{"formula": "AgCl5MnRb", "sg": "C2/c", "xc": "HSE", "calculated band gap [eV]": 1.14}
{"formula": "AgS2V", "sg": "P63/mmc", "xc": "PBEsol+DMFT", "calculated band gap [eV]": 0.00}
{"formula": "La4Ni3FeO12", "sg": "P-1", "xc": "HSE", "calculated band gap [eV]": 0.00}
{"formula": "Ag2CdS2Se2Si", "sg": "C2", "xc": "HSE", "calculated band gap [eV]": 1.73}
{"formula": "otavite (CCdO3)", "sg": "R-3c", "xc": "an optimally tuned hybrid with spin-orbit coupling", "calculated band gap [eV]": 6.23}
{"formula": "C6H10N2O4", "sg": "Ibam", "case": "under 3 GPa", "xc": "HSE06+D3(BJ)", "calculated band gap [eV]": 2.30}
{"formula": "Br6Cs3In2Na", "sg": "C2/m", "xc": "r2SCAN+rVV10", "calculated band gap [eV]": 2.87}
{"formula": "C8H6F3N5O2", "sg": "P-1", "xc": "HSE", "calculated band gap [eV]": 4.33}
{"formula": "K2Se4TlV", "sg": "I-42m", "case": "under 1.5 GPa", "xc": "RS-DDH", "calculated band gap [eV]": 2.28}
{"formula": "K2PbBr4", "sg": "C2/m", "xc": "GGA-PBEsol", "calculated band gap [eV]": 2.78}
{"formula": "B3CoTa", "sg": "Cmcm", "xc": "r²SCAN", "calculated band gap [eV]": 0.00}
{"formula": "AlN7O2Si5Sr", "sg": "P1", "xc": "r2SCAN+rVV10", "calculated band gap [eV]": 3.93}
{"formula": "CrHfF6", "sg": "I4/mmm", "case": "at 3 GPa", "xc": "PBEsol+DMFT", "calculated band gap [eV]": 3.44}
{"formula": "CuAgBrCl3", "sg": "P1", "xc": "rev-vdW-DF2", "calculated band gap [eV]": 0.00}
{"formula": "C10H14Cl2F5N3Ti", "sg": "C2/c", "xc": "HSE", "calculated band gap [eV]": 3.26}
{"formula": "Cu2FeO24P6V3", "sg": "P1", "xc": "HSE", "calculated band gap [eV]": 0.11}
{"formula": "As3BiLa2Pd4", "sg": "P-4m2", "xc": "HSE", "calculated band gap [eV]": 0.00}
{"formula": "AsBaFMg", "sg": "P4/nmm", "xc": "WC", "calculated band gap [eV]": 1.50}
{"formula": "ScTe3", "sg": "Cmcm", "xc": "HSE", "calculated band gap [eV]": 0.00}
{"formula": "CsOTe2Ti2", "sg": "P4/mmm", "xc": "HSE", "calculated band gap [eV]": 0.00}
{"formula": "CaBe2Ge2-type GdIr2Si2", "xc": "r²SCAN", "calculated band gap [eV]": 0.00}
{"formula": "AgMo2O8Y", "sg": "P-1", "xc": "HSE", "calculated band gap [eV]": 3.09}
{"formula": "GaHgSbTe", "sg": "R3m", "case": "start: HSE06", "xc": "GW (G₀W₀@HSE06)", "calculated band gap [eV]": 0.33}
{"formula": "Sc2PAs", "sg": "R-3m", "xc": "HSE", "calculated band gap [eV]": 0.00}